HSE06 run on LaMgInTe3 (Cmcm) finished: theoretical direct gap Eg^dir = 1.81 eV, theoretical electronic band gap Eg with SOC included = 1.63 eV, theoretical minimum direct band gap with spin-orbit coupling = 1.72 eV